[r2SCAN meta-GGA] SrMgMnPt2 (I-4m2) (remark: not the ground state): unit cell volume (10 atoms) = 209.7 Å³